Computed values

Task: estimate the r2SCAN+SOC result for InAlVF₆ (space group P312).
Answer: m_orb(V) for M ∥ c -0.028 μB and V orbital moment for magnetization along [1 1̄ 0] -0.026 μB

Task: estimate the DFT-r2SCAN result for RaPdF₆ (space group R3̄m).
Answer: band gap E_g neglecting spin-orbit coupling (r2SCAN) 2.58 eV

Q: What does DFT-r2SCAN give for Nb2VW8 (space group C2/m)?
A: The ε_2 at 3 eV excluding the intraband (Drude) term is 21 and the ε_2 at 5 eV excluding the intraband (Drude) term is 23.

Q: What does DFT-r2SCAN give for the (301) surface of Ca2SnGe2 (space group P4/mbm)?
A: The work function is 3.50 eV.